| Compound | Space group | Case | Theory | Remark | Result |
|---|---|---|---|---|---|
| MnTa4S8 | P63/mmc | - | r2SCAN meta-GGA | - | EFG V$_{zz}$ (Mn) -2.59 ×10²¹ V/m²; (V$_{xx}$ − V$_{yy}$)/V$_{zz}$ at the Mn site 0.03; magnitude of the Mn quadrupole coupling constant 20.7 MHz; maximum manganese nuclear quadrupole resonance (NQR) frequency 6.21 MHz |
| α-NaFeO2 | R-3m | at 600 K | r²SCAN+U | - | phonon thermal conductivity 5.3 W m-1 K-1; monoisotopic lattice thermal conductivity 5.3 W m-1 K-1; polycrystalline lattice thermal conductivity (100 nm grain size) 4.4 W m-1 K-1; lattice heat diffusivity 1.4 mm²/s; volumetric heat capacity at constant volume 3.68 MJ/(m³ K); heat-capacity-weighted anharmonic linewidth-to-frequency ratio in percent 5.7 |
| tetragonal zirconia-structured ZrO$_{2}$(001) covered by Nb(110) | - | - | r²SCAN+rVV10 with HSE06 band edges | - | Schottky barrier to the conduction band 1.14 eV |
| YNiSn$_{2}$ | No. 71 | - | r2SCAN meta-GGA | - | ρλ product along the least favorable axis 31.7 ×10⁻¹⁶ Ω m² |
| Pu$_{2}$PoO$_{6}$ | No. 164 | - | r2SCAN meta-GGA | - | conduction-band effective mass parallel to the ab plane 11 m_0; electron effective mass along the c axis 46 m_0 |
| MgMn$_{2}$Ni$_{9}$ | No. 123 | - | r2SCAN meta-GGA | - | N_3d(E$_{F}$) of Mn in states/(eV·Mn atom) 0.28; N_3d(E$_{F}$) of Ni in states/(eV·Ni atom) 0.51 |
| CrHfTiO$_{6}$ | No. 102 | - | r²SCAN+U | - | energy above the ground-state hull 90 meV atom⁻¹; theoretical density 6.39 g/cc; formation energy with SOC -3.002 eV atom⁻¹ |
| AuZn(110) [Pm$\bar{3}$m]/AgGaTe$_{2}$(110) [I$\bar{4}$2d] | - | - | r²SCAN+rVV10 | this method failed a lab check: work of separation | work of separation (WoS) 0.92 J/m² |
| La6SbAs3P2 | C2/m | - | HSE06 hybrid DFT | - | computed electronic band gap 0.00 eV |
| C$_{7}$H$_{8}$CdN$_{4}$O$_{5}$S | No. 4 | - | r²SCAN+rVV10 | - | m$_{e}$* 3.60 m_0 |
| CsGeO | I4/mmm | - | MACE-MPA-0 (machine-learned potential) | doubtful: it relaxed to a cell whose proportions differ from the given one's by over 8% | lowest zone-center optical phonon frequency (negative if imaginary) -67.27 cm⁻¹ |
| tin telluride | No. 160 | conduction-band electrons | r²SCAN + spin-orbit coupling | The undoped crystal's own electrons and holes change the coefficient by 10 μV/K or more up to 10¹⁸ per cm³ at 300 K, up to 10¹⁹ at 600 K and up to 10²⁰ at 900 K, and the second set's often at heavier doping and lower temperature too. Those values, of which some even have their sign reversed, hang on the gap, and on giving electrons and holes the same relaxation time. r2SCAN usually makes a gap too narrow. HSE06 gives these bands a gap of 0.23 eV | Seebeck coefficient (1e+20 cm⁻³ doping, 300 K) -84 μV/K; Seebeck coefficient (1e+21 cm⁻³ doping, 300 K) -60 μV/K |
| I4/mmm In(101) on F-43m AlSb(111)B | - | - | r²SCAN+rVV10 | - | shortest interfacial contact distance 2.78 angstrom; interface dipole Δ -0.39 eV |
| K3La(AsO4)2 | P21 | - | r2SCAN meta-GGA | - | electron Fröhlich parameter α$_{e}$ 3.36; electron polaron binding energy 153 meV; polaron effective mass m*$_{p}$ (electron) 1.1 m_0; average LO phonon energy 43 meV |
| KTlZrTe$_{3}$ | No. 11 | - | r²SCAN+rVV10 | - | ⟨q$_{Bader}$⟩(K) 0.79 e; ⟨q$_{Bader}$⟩(Tl) 0.45 e; ⟨q$_{Bader}$⟩(Zr) 1.81 e; ⟨q$_{Bader}$⟩(Te) -1.02 e |
| ZrCoGe2Si2 | R3m | - | r²SCAN+rVV10 | - | mean density of states in a window of roughly ±0.2 eV centred on E$_{F}$ 0.259 states/eV per atom |